Calculated properties

compound, space group, case, functional, remark, result
InGaN2, #26, -, r2SCAN meta-GGA, -, max. polar LO freq. 683 1/cm
C2/c Li3TaO4(001) on Fm-3m LaN(100), -, -, r2SCAN+rVV10, -, ideal work of separation (W_sep) 1.12 J m⁻²; shortest interatomic distance across the interface 1.92 angstrom; potential step due to the interface dipole 1.10 eV
Os3Ge, #194, -, r2SCAN meta-GGA, -, theoretical density 18.81 g/cm³; ⟨dNN⟩ 2.645 angstrom; a 5.555 angstrom; c 4.250 angstrom; average of the 12 shortest interatomic distances from the Os site 2.723 angstrom
Sr6Nb7O21, #148, (10-11)-oriented surface, r2SCAN+rVV10, -, surface energy per unit area 1.6 J m⁻²
Sc4HfAu5, P4/mmm, -, r2SCAN meta-GGA, -, C11 156 GPa; C12 102 GPa; C13 105 GPa; C33 158 GPa; C44 53.9 GPa; C66 52.7 GPa
wurtz-stannite Li2CdSnS4, -, Al at the Sn position, r2SCAN with HSE06 band edges, -, emission bandwidth at 300 K for electron capture by a center of charge 0 0.57 eV
Pb2SnSTe2, #139, under 3 GPa, HSE06 hybrid DFT, -, computed band gap 0.4 eV
Mg2SeTe, I-42d, +0.75% biaxial strain in the (100) plane, r2SCAN meta-GGA, -, lowest optical phonon frequency at Γ (imaginary shown as negative) 67.80 1/cm; average lattice thermal conductivity at 300 K 11.18 W/m·K; basal-plane (⊥ c) lattice thermal conductivity at T = 300 K 11.30 W/m·K; lattice thermal conductivity in the c direction at 300 K 10.93 W/m·K; Tr(κL)/3 at 300 K with zero isotopic mass variance 11.75 W/m·K
La4CrOS6, #8, -, r2SCAN meta-GGA, -, electron m* at 7° relative to the a–b plane normal 2.2 mₑ; conduction-band effective mass at 7° from the a axis 3.4 mₑ; electron mass parallel to the b-axis 9.4 mₑ
Sc2Ni3Pd3, #47, -, r2SCAN meta-GGA, -, shortest Ni–Ni bond length 2.66 angstrom; shortest Ni–Pd bond length 2.66 angstrom; shortest Sc–Pd bond length 2.68 angstrom
CsK5S6, #38, -, r2SCAN meta-GGA, doubtful, harmonic average of the effective mass of holes over crystal directions 2.764 mₑ
SrMg5Bi4, #164, electron transport, HSE06+SOC, -, maximum power factor per unit relaxation time (PF/τ) at 600 K 29 ×10¹⁰ W/(m K² s); maximum power factor per unit relaxation time (PF/τ) at 900 K 41 ×10¹⁰ W/(m K² s)
LaNiRhSi2, #119, -, r2SCAN+SOC, -, local orbital moment on Ni for spin quantisation along the c axis 0.040 μB
BiCrGeO5, P-1, -, r2SCAN+U, -, C45 13.5 GPa; C46 11.1 GPa; C56 10.5 GPa
Cs4CaMg3F12, #166, -, r2SCAN meta-GGA, -, vibrational Helmholtz free energy at 50 K 42 meV atom⁻¹; vibrational Helmholtz free energy at 100 K 39 meV atom⁻¹; vibrational Helmholtz free energy at 200 K 23 meV atom⁻¹; vibrational Helmholtz free energy at 298 K -3 meV atom⁻¹; vibrational Helmholtz free energy at 600 K -122 meV atom⁻¹; vibrational Helmholtz free energy at 1000 K -337 meV atom⁻¹
CoCr2Se3S, #8, -, r2SCAN meta-GGA, -, mean onsite force constant of the cobalt atoms 67 N/m; mean onsite force constant of the chromium atoms 162 N/m; mean onsite force constant of the selenium atoms 134 N/m; mean onsite force constant of the sulfur atoms 149 N/m
CoAlNO, Pmc21, -, LDA+U+SOC, not the ground state, largest local magnetic moment (spin contribution) 2.595 μB; maximum absolute local orbital moment 0.351 μB
Mn2Fe3Ge, #141, -, r2SCAN meta-GGA, -, electron occupation of the 4p subshell per germanium atom 3.3; Ge 4p-band center vs. EF (occupied states) -4.57 eV
Li2ZnSiSe4, Pc, -, r2SCAN meta-GGA, -, computed band gap 3.2 eV
Hf2CuAu, #99, -, r2SCAN meta-GGA, -, C11 196 GPa; C12 107 GPa; C13 120 GPa; C33 211 GPa; C44 72.8 GPa; C66 84.8 GPa
CaLaAgTe3, P21/m, "(001) surface, 9.5 Å film", HSE12s, -, computed min. direct gap 1.476 eV
ScCu4Zn8, #139, -, r2SCAN meta-GGA, -, PDOS(EF) of scandium 3d orbitals per eV per atom of Sc 1.71; PDOS(EF) of copper 3d orbitals per eV per atom of Cu 0.11; PDOS(EF) of zinc 3d orbitals per eV per atom of Zn 0.009
Na2HfSe2S, #12, -, r2SCAN meta-GGA, -, mh* along a 0.36 mₑ; hole effective mass along b 1.8 mₑ; effective mass of holes along c* 2.2 mₑ
CeMgSbN, #129, -, r2SCAN meta-GGA, -, me* in the ab plane 8.4 mₑ; conduction-band effective mass along c 15 mₑ
Cs3SnPS7, #2, -, r2SCAN+rVV10, -, average atomic basin volume of cesium from Bader analysis 37.8 Å^3; average atomic basin volume of tin from Bader analysis 17.6 Å^3; average atomic basin volume of phosphorus from Bader analysis 10.1 Å^3; average atomic basin volume of sulfur from Bader analysis 32.6 Å^3
Li4TiO4, Cmcm, -, r2SCAN meta-GGA, -, square root of the per-axis mean-square displacement (MSD) of Li at 298 K 0.104 angstrom; square root of the per-axis mean-square displacement (MSD) of Ti at 298 K 0.068 angstrom; square root of the per-axis mean-square displacement (MSD) of O at 298 K 0.086 angstrom
CdZnIn4O8, R3m, -, MACE-MPA-0 (machine-learned potential), without LO-TO splitting, highest optical phonon frequency at Γ 590 1/cm
Al4CN2O, #121, -, DFT-LDA, -, computed band gap 1.9 eV
NbCo4Ni, #216, -, r2SCAN meta-GGA, -, computed band gap 0.0 eV
AgLiIn2Te4, #5, -, PET-OMat-S+D3(BJ) (machine-learned potential), -, volume 33 Å^3/atom
θ-aluminium oxide, -, "Ga at the Al position, 4i site at (0.09, 0, 0.3), under the growth conditions most favorable for the defect", r2SCAN with HSE06 band edges, -, ΔHf (EF = E_VBM + Eg/2) 0.11 eV
CsSrAsS4, #11, -, HSE06 hybrid DFT, -, computed min. direct gap 3.17 eV; computed band gap with SOC 3.17 eV